r²SCAN shifted to the HSE06 gap gives Mg2Al3VS8 [R-3m] a refractive index at long wavelengths of 2.26, an electronic permittivity of 5.11, a refractive index at 589 nm of 2.36, a birefringence at long wavelengths of 0.079, a birefringence at 589 nm of 0.114 and an onset of direct absorption at 1 per μm of 2.47 eV.

r²SCAN shifted to the HSE06 gap + SOC predicts that Bi3 I2 O4 Tl1 [Amm2, orthorhombic] has a refractive index at long wavelengths of 2.57, an electronic permittivity of 6.61, a refractive index at 589 nm of 2.96, a birefringence at long wavelengths of 0.200, a birefringence at 589 nm of 0.418 and an onset of direct absorption at 1 per μm of 2.13 eV.